Ca3Pd7As4 [No. 12] was studied in r²SCAN+DMFT at 600 K with a fixed double counting, where its percentage of magnetic-ion-derived states at the poorer edge of the DMFT gap E_g, reported as 0 if E_g is zero or set by a wide band equals 0.00 %.
MoRu2Zn [No. 225] (at 10 GPa) was studied in DFT (r2SCAN), where its softest optical mode frequency at q = 0 (negative if unstable) equals 167.6 cm-1.
Va_Mg in MgNH [No. 175] (site 6j at 0.07 0.43 0, in equilibrium with the phases into which the crystal would decompose) was studied in r²SCAN with HSE06 band edges, where its formation energy in the +2 charge state with the Fermi level at the valence band maximum equals 0.69 eV, its formation energy in the +1 charge state with the Fermi level at the valence band maximum equals 1.89 eV, its formation energy in the -1 charge state with the Fermi level at the valence band maximum equals 6.43 eV and its formation energy in the -2 charge state with the Fermi level at the valence band maximum equals 8.41 eV.
AlNbO4 [No. 109] was studied in DFT (r2SCAN), where its softest optical mode frequency at q = 0 (negative if unstable) equals 76.29 cm-1.
Cs6AuH2Br3 [C2/m] was studied in r²SCAN+rVV10, where its ΔE(VB1–VB2) equals 0.01 eV.
Within DFT (r2SCAN), Pd8InTe2 [No. 12] is found to have an elastic stiffness constant C44 of 47.9 GPa, an elastic stiffness constant C55 of 21.0 GPa, an elastic stiffness constant C66 of 40.1 GPa, an elastic stiffness constant C15 of -2.9 GPa, an elastic stiffness constant C25 of 2.4 GPa and an elastic stiffness constant C35 of 15.3 GPa.
Within r²SCAN+rVV10 and r²SCAN, CdZnSe2 [No. 31] (remark: signs depend on the cell's orientation) is found to have a piezoelectric stress coefficient e15 of 0.10 C/m², a piezoelectric stress coefficient e24 of 0.12 C/m², a piezoelectric stress coefficient e31 of 0.13 C/m², a piezoelectric stress coefficient e32 of 0.15 C/m² and a piezoelectric stress coefficient e33 of -0.27 C/m².
Within GFN1-xTB (tight binding), Sn3Ge4C [No. 156] (at 3 GPa) is found to have a V/N of 22.5 Å³ per atom.
Within r²SCAN and r²SCAN+rVV10, ZnIn2Te2Se2 [No. 1] (remark: signs depend on the cell's orientation) is found to have a 61 component of the linear electro-optic tensor r of 0.30 pm/V, a 51 component of the linear electro-optic tensor r of -0.24 pm/V, a 21 component of the linear electro-optic tensor r of 0.22 pm/V, a 62 component of the linear electro-optic tensor r of 0.17 pm/V, a 31 component of the linear electro-optic tensor r of -0.12 pm/V and a 13 component of the linear electro-optic tensor r of -0.07 pm/V.
Sr6Sn2Si [No. 189] was studied in DFT (r2SCAN), where its ΔE_f equals -0.62 eV/atom.
A (100)-oriented surface of Na2CdSiSe4 [No. 82] (10.0 Å film) was studied in HSEsol, where its calculated band gap E_g equals 2.87 eV.
As measured, unstrained LiInTe2 (tetragonal, I-42d) has a static permittivity of 7.9. chalcopyrite LiInTe2 (+2.4% biaxial strain in the (110) plane, other dimensions held) was studied in DFT (r2SCAN), where its ε_s equals 9.3.